{"formula": "Nb4Mo2Si3Ge", "sg": "Cm", "xc": "PET-OMat-S (machine-learned potential)", "conventional cell volume [Å³]": 631.9, "number of atoms in the cell": 40}
{"formula": "WSc23Se24S24", "sg": "P1, triclinic", "xc": "r²SCAN", "volume of the conventional unit cell (72 atoms) [Å³]": 1526}
{"formula": "Bi2Au2KCs3", "sg": "Pm, monoclinic", "xc": "r2SCAN+rVV10", "volume of the unit cell [Å³]": 325.2, "number of atoms in the cell": 8, "volume per atom [Å³]": 40.65}
{"formula": "AgLi2GeO4", "sg": "P4/nmm, tetragonal", "xc": "r²SCAN", "volume of the conventional unit cell (16 atoms) [Å³]": 195.5}
{"formula": "ZnCaF4", "sg": "P4/mmm, tetragonal", "xc": "r²SCAN", "unit cell volume (6 atoms) [Å³]": 70.90}
{"formula": "PtPdBr6", "sg": "R-3, rhombohedral", "xc": "HSE", "unit cell volume (hexagonal axes) [Å³]": 621.9, "number of atoms in the cell": 24}
{"formula": "Ga5N2As3", "sg": "R3m, rhombohedral", "xc": "PET-MAD-S 1.6 (machine-learned potential)", "cell volume (hexagonal axes, Z = 3) [Å³]": 536.4}
{"formula": "Ag2MgGeSSe3", "sg": "Cm, monoclinic", "xc": "BLYP", "volume of the conventional unit cell (16 atoms) [Å³]": 437.0, "volume per atom [Å³]": 27.31}
{"formula": "BiGa5In5", "sg": "P-6m2, hexagonal", "xc": "r²SCAN", "unit cell volume (Z = 1) [Å³]": 265.4, "volume per atom [Å³]": 24.13}
{"formula": "trigonal Se", "xc": "r²SCAN", "cell volume [Å³]": 86.48, "number of atoms in the cell": 3}
{"formula": "CrCuSr2F9", "sg": "P21, monoclinic", "xc": "PBE+U", "unit-cell volume [Å³]": 371.0, "number of formula units Z": 2}
{"formula": "ZrPbO3", "sg": "P21/m, monoclinic", "xc": "r²SCAN", "unit-cell volume [Å³]": 139.8, "number of atoms in the cell": 10, "volume per atom [Å³]": 13.98}
{"formula": "W3GeSi5", "sg": "Fmm2, orthorhombic", "xc": "SevenNet-0 (machine-learned potential)", "unit cell volume [Å³]": 503.3, "number of formula units Z": 4, "volume per atom [Å³]": 13.98}
{"formula": "CuAu-ordered InCuS2", "xc": "PET-OMAD-S (machine-learned potential)", "unit-cell volume (Z = 1) [Å³]": 83.09, "volume per atom [Å³]": 20.77}
{"formula": "Cr5Ge3", "sg": "I4/mcm", "xc": "revPBE", "cell volume [Å³]": 431.7, "number of atoms in the cell": 32, "volume per atom [Å³]": 13.49}
{"formula": "KRb4H5", "sg": "R-3m, rhombohedral", "xc": "r²SCAN", "conventional cell volume (hexagonal axes) [Å³]": 784.3, "number of formula units Z": 3}
{"formula": "cubic ZrC", "xc": "PET-MAD-S 1.6 (machine-learned potential)", "cell volume (8 atoms) [Å³]": 105.4}
{"formula": "Cd3MgTe4", "sg": "P-43m, cubic", "xc": "PET-OMAD-S (machine-learned potential)", "volume of the conventional unit cell [Å³]": 272.2, "number of formula units Z": 1, "volume per atom [Å³]": 34.02}
{"formula": "Sc8C2N2Se3S", "sg": "C2/m, monoclinic", "xc": "GGA-PBEsol", "unit cell volume [Å³]": 485.0, "number of formula units Z": 2, "volume per atom [Å³]": 15.16}
{"formula": "In4AsP3", "sg": "Pm-3m, cubic", "xc": "r2SCAN+D4", "unit cell volume [Å³]": 168.6, "number of atoms in the cell": 8}
{"formula": "In5Zn2Zr3Hf", "sg": "Pm, monoclinic", "xc": "r2SCAN+SOC", "unit cell volume (11 atoms) [Å³]": 227.8}
{"formula": "Sc4SbPTe2", "sg": "P2/m", "xc": "r²SCAN", "volume of the unit cell [Å³]": 190.2, "number of atoms in the cell": 8}
{"formula": "TaBiO4", "sg": "I41/amd, tetragonal", "xc": "GGA-PBE", "cell volume V [Å³]": 388.0, "number of atoms in the cell": 24}
{"formula": "W2SrBaO8", "sg": "I-4, tetragonal", "xc": "TPSS", "cell volume V [Å³]": 386.0, "number of formula units Z": 2, "volume per atom [Å³]": 16.09}